Computed values

We ran r²SCAN on tetragonal MnAl (manganese aluminum) (space group P4/nmm, No. 129) and found that its mean atomic spin moment of manganese including its induced spin density is 3.01 Bohr magnetons.